At the r2SCAN level, Mg₂Ni₃IrSi₄ [P-4m2] shows a DOS at E_F of 0.31 per eV per atom. At the HSE06 level, a random alloy of Sr₄Hf₁.₈₅₇Ti₁.₁₄₃O₁₀ [I4/mmm] shows a theoretical band gap including spin-orbit coupling of 4.22 eV, a theoretical minimum direct energy gap of 4.50 eV and a theoretical E_g bowing factor of 1.35 eV. According to r2SCAN + spin-orbit coupling, holes in Li₂Pd [P6/mmm] (remark: The undoped crystal's own electrons and holes change the coefficient by 10 μV/K or more up to 10²¹ per cm³ at 300 K, up to 10²¹ at 600 K and up to 10²¹ at 900 K, and the second set's often at heavier doping and lower temperature too. Those values, of which some even have their sign reversed, hang on the overlap, and on giving electrons and holes the same relaxation time. HSE06 gives these bands no gap) has a thermoelectric power at 900 K and a carrier density of 1e+18 cm⁻³ of -10 μV K⁻¹, a thermoelectric power at 900 K and a carrier density of 1e+19 cm⁻³ of -10 μV K⁻¹, a thermoelectric power at 900 K and a carrier density of 1e+20 cm⁻³ of -10 μV K⁻¹ and a thermoelectric power at 900 K and a carrier density of 1e+21 cm⁻³ of -11 μV K⁻¹. According to r2SCAN, Sc₄Bi₂PSe [P2/m] has an average interband ε₂ between 800 and 2500 nm of 11. According to r2SCAN+rVV10, W₅O₁₂F₆ [P1] has a theoretical band gap of 3.0 eV. At the r2SCAN level, GdRhSi [Pnma] shows an elastic modulus c44 of 83.0 GPa, an elastic modulus c55 of 59.8 GPa and an elastic modulus c66 of 78.0 GPa. According to MACE-MPA-0 (machine-learned potential), Ba₃SrAg₄As₂Sb₂ [Cm] has a Voigt–Reuss–Hill shear modulus of 24.36 GPa, a Young's modulus (Voigt–Reuss–Hill average) of 60.36 GPa, a highest Γ-point phonon frequency of the simulation cell of 161.0 cm-1, a mixing energy relative to Ba₂Ag₂AsSb and Sr₂Ag₂AsSb in the P-6m2 structure of 3.354 meV per atom, a polycrystalline Poisson's ratio ν (Hill average) of 0.239 and a longitudinal acoustic velocity (polycrystalline average) of 3.375 km/s. According to r2SCAN, ZnIn₂TeSe₃ [P1] has a powder d_eff of 45.6 pm/V, a largest second-harmonic generation d coefficient for all-parallel polarisations of 74.3 pm/V and a Miller's rule coefficient Δ of 0.174 pm/V.